Computed values

orthorhombic Ag2V3TeS6 in Amm2, orthorhombic by r2SCAN meta-GGA => ωp 1.44 eV, rms electron group velocity at EF 1.98 ×10⁵ m/s, bulk resistivity × electron mean free path 50.2 ×10⁻¹⁶ Ω m², minimum plasma frequency 0.76 eV, highest plasma frequency ωp in any direction 1.73 eV, resistivity scaling figure of merit ρλ for the best axis 34.9 ×10⁻¹⁶ Ω m²
Sc8CuAg2 in C2/m by r2SCAN meta-GGA => ωp 0.95 eV, rms electron group velocity at EF 1.05 ×10⁵ m/s, bulk resistivity × electron mean free path 64.0 ×10⁻¹⁶ Ω m², minimum plasma frequency 0.89 eV, highest plasma frequency ωp in any direction 0.99 eV, resistivity scaling figure of merit ρλ for the best axis 59.6 ×10⁻¹⁶ Ω m²